Simulation summary

Calculations on the (10-10) surface of GeN₂Y₃ [P6₃/mmc] with r2SCAN yield a workfunction of 2.5 eV.
Calculations on cubic AsB with r²SCAN+rVV10 yield a theoretical density of 5.23 g/cm3, an energy relative to competing phases of 7 meV per atom and a cohesive energy of 4.80 eV atom⁻¹. In the lab, it shows a density of 5.22 g/cm³ (zincblende, 300 K).